Calculated properties

According to hybrid DFT (HSE06), C₁₁H₁₂OS₂ (P1̄) has a calculated Eg (direct) of 2.96 eV and a calculated band gap with SOC of 2.93 eV. According to r2SCAN+rVV10, Na₂ErYSe₄ (P2/m) (remark: 4f levels left out) has a calculated Eg (direct) of 2.21 eV. At the evGW0 level, lead sesquioxide (P2₁/c) (on the r2SCAN structure) shows a calculated Eg (direct) of 2.40 eV. At the r2SCAN+U level, Y₃MoO₇ (C222₁) shows a calculated Eg (direct) of 1.12 eV. According to r2SCAN+rVV10, C12H26O2 (P21/c) has a calculated Eg (direct) of 6.30 eV. According to DFT (r2SCAN), PtGeTe (P2₁3) has a calculated Eg (direct) of 0.73 eV and a calculated band gap with SOC of 0.38 eV. According to hybrid DFT (HSE06), Ba₈AgBi₅ (I4̄) has a calculated Eg (direct) of 1.23 eV, a calculated band gap with SOC of 0.76 eV and a calculated direct gap Eg,dir with spin-orbit coupling included of 0.85 eV. At the hybrid DFT (HSE06) level, Na₂CeN₂ (P3̄m1) shows a calculated Eg (direct) of 2.87 eV and a calculated band gap with SOC of 2.78 eV. At the hybrid DFT (HSE06) level, DySnF₇ (P2₁) (remark: 4f levels left out) shows a calculated Eg (direct) of 7.45 eV, a calculated band gap with SOC of 7.45 eV and a calculated direct gap Eg,dir with spin-orbit coupling included of 7.45 eV. At the hybrid DFT (HSE06) level, BaHg(SeO₃)₂ (R3̄) shows a calculated Eg (direct) of 4.12 eV, a calculated band gap with SOC of 3.87 eV and a calculated direct gap Eg,dir with spin-orbit coupling included of 4.12 eV. According to hybrid DFT (HSE06), Cs₂SrH₂F₂ (I4/mmm) has a calculated Eg (direct) of 4.80 eV and a calculated band gap with SOC of 4.65 eV. According to hybrid DFT (HSE06), C₁₈H₁₄O₄ (P1̄) has a calculated Eg (direct) of 2.82 eV and a calculated band gap with SOC of 2.76 eV. According to hybrid DFT (HSE06), ZnCoF4 (P21/c) has a calculated Eg (direct) of 4.72 eV. At the hybrid DFT (HSE06) level, RaZrN₂ (P4/nmm) shows a calculated Eg (direct) of 2.03 eV, a calculated band gap with SOC of 1.85 eV and a calculated direct gap Eg,dir with spin-orbit coupling included of 1.90 eV. At the hybrid DFT (HSE06) level, Bi₂GeS₄ (R3̄m) shows a calculated Eg (direct) of 1.14 eV. According to hybrid DFT (HSE06), Sr₄As₃ (Pbam) has a calculated Eg (direct) of 1.37 eV and a calculated band gap with SOC of 1.18 eV.